DFT results

KOsBr6 (space group C2/c) | HSE06 | theoretical bandgap energy 1.6 eV